[r2SCAN+rVV10] GdPdBi (F-43m): spin moment per Gd atom = 7.07 μB
[rVV10] Ca4GdO(BO3)3 (#8): spin moment per Gd atom = 6.78 μB